{"compound": "Li₆FeH₈", "space_group": "Fm3̄m, No. 225", "method": "r2SCAN + SOC", "r2SCAN band gap with spin-orbit coupling [eV]": 1.26}
{"compound": "EuFe₂Cl₈", "space_group": "P2/c, No. 13", "method": "HSE06", "theoretical direct gap E_g^dir [eV]": 1.18}
{"compound": "LiScF₄(001) slab", "space_group": "I4₁/a, No. 88", "system": "10.0 Å film", "method": "r2SCAN", "conduction band minimum below the vacuum level [eV]": 2.98}
{"compound": "SrNiSi₂O₆", "space_group": "C2/c, No. 15", "system": "at 300 K", "method": "r2SCAN+U", "a-axis lattice thermal conductivity [W/(m K)]": 6.0, "κ_L,b [W/(m K)]": 4.7, "phonon thermal conductivity parallel to c [W/(m K)]": 7.6}